Computed values

compound & symmetry & functional & energy above hull (E_hull) [meV per atom] & total density of states (TDOS) at EF [per eV per atom] & band value of the electronic specific heat coefficient [mJ/(mol K²)] & density [g/cc] \\
\hline
orthorhombic As1 Ga2 Mn1 O8 & Cmmm, orthorhombic & r2SCAN+U & 93 & 0.37 & 10.4 & 5.70 \\